yttrium ruthenium palladium silicide (YRuPdSi2) in I-4m2 by AM05 → unit cell volume 161.7 Å³, number of atoms in the cell 10